Formula & Space group & Theory & Remark & Result \\
\hline
trigonal strontium digermanide & - & r²SCAN with spin–orbit coupling & The undoped crystal's own electrons and holes change the coefficient by 10 μV/K or more up to 10²⁰ per cm³ at 300 K, up to 10²⁰ at 600 K and up to 10²⁰ at 900 K, and the second set's often at heavier doping and lower temperature too. Those values, of which some even have their sign reversed, hang on the overlap, and on giving electrons and holes the same relaxation time. r2SCAN can close a real gap. HSE06 gives these bands no gap & thermopower S (undoped, T = 300 K) -19 uV/K; thermopower S (undoped, T = 600 K) -31 uV/K; thermopower S (undoped, T = 900 K) -41 uV/K \\
Cu2CdSiSe3S & Cm & r²SCAN with spin–orbit coupling & The undoped crystal's own electrons and holes change the coefficient by 10 μV/K or more up to 10¹⁸ per cm³ at 900 K, and the second set's often at heavier doping and lower temperature too. Those values hang on the gap, and on giving electrons and holes the same relaxation time. r2SCAN usually makes a gap too narrow. HSE06 gives these bands a gap of 1.64 eV & thermopower S (undoped, T = 600 K) -530 uV/K; thermopower S (undoped, T = 900 K) -350 uV/K \\